{"compound": "orthorhombic FePt2Pd", "space_group": "Pmmm", "method": "r²SCAN", "remark": "another spin order may be lower", "total magnetic moment [μB per formula unit]": 4.20}
{"compound": "tetragonal LaCoGe", "space_group": "P4/nmm", "method": "PBEsol", "total magnetic moment [μB per formula unit]": 0.37}
{"compound": "monoclinic Na2InCrO4", "space_group": "C2/m", "method": "r²SCAN", "remark": "another spin order may be lower", "total magnetic moment [μB per formula unit]": 3.00}
{"compound": "cubic Fe6CuInN2", "space_group": "Fm-3m", "method": "r²SCAN", "remark": "the magnetic order is undecided", "total magnetic moment [μB per formula unit]": 14.36}
{"compound": "CrOCl", "space_group": "Pmmn", "method": "PBEsol+U", "total magnetic moment [μB per formula unit]": 3.0}
{"compound": "cubic MnIrCoSn", "space_group": "F-43m", "method": "TPSS", "total magnetic moment [μB per formula unit]": 5.02}
{"compound": "C54-titanium disilicide", "method": "PBE", "total magnetic moment [μB per formula unit]": 0.00}
{"compound": "tetragonal BaFe2PbO6", "space_group": "P4/mmm", "method": "AM05", "total magnetic moment [μB per formula unit]": 7.33}